DFT results

r²SCAN run on CrFe2Pd8 (space group No. 12) (remark: not the ground state) finished: magnetic moment = 12.29 μB/formula unit
r²SCAN+rVV10 run on BaCeNiSe4 (space group P21/m) finished: magnetic moment = 0.00 μB/formula unit
rev-vdW-DF2 run on YTeI (space group No. 59) finished: magnetic moment = 0.00 μB/formula unit
r²SCAN+rVV10 run on Cd2SiTe2Se2 (space group No. 5) finished: magnetic moment = 0.00 μB/formula unit
r²SCAN run on β-BaZr(PO4)2 finished: magnetic moment = 0.00 μB/formula unit
r²SCAN run on Tl2BaI4 (space group Cmmm) finished: magnetic moment = 0.00 μB/formula unit
r²SCAN+rVV10 run on SnI2F2 (space group No. 12) finished: magnetic moment = 0.00 μB/formula unit
r²SCAN+U+rVV10 run on Mn(N2H5)2(SO4)2 (space group No. 2) finished: magnetic moment = 0.00 μB/formula unit
r²SCAN run on CePd2Si2 (space group No. 139) finished: magnetic moment = 0.00 μB/formula unit
r²SCAN run on AlB2-type AgB2 finished: magnetic moment = 0.00 μB/formula unit
vdW-DF3-opt2 run on NbSCl (space group Pmmn) finished: magnetic moment = 0.00 μB/formula unit
r²SCAN+rVV10 run on AgBi2US6 (space group R3) finished: magnetic moment = 0.00 μB/formula unit